compound  symmetry  method  result
BaF$_{2}$  P6$_{3}$/mmc  PBE0  magnetic moment 0.00 μB/formula unit
CoPtGa$_{2}$Te$_{6}$  P2$_{1}$/m  r²SCAN  magnetic moment per formula unit 0.00 μB